DFT results

We ran DFT (LDA) on 1T'-tantalum(IV) telluride in C2/m (at a pressure of 6 GPa) and found that its mean density of states in a window of roughly ±0.2 eV centred on E_F is 0.361 states/eV per atom. We ran r2SCAN with HSE06 band edges on H_i in tetragonal strontium magnesium tungstate (at the allowed chemical potentials that minimize its formation energy) (remark: further charges may be stable) and found that its E_f(q = +1, E_F = E_VBM) is -1.57 eV, its E_f(q = 0, E_F = E_VBM) is 2.03 eV and its E_f(q = -1, E_F = E_VBM) is 6.56 eV.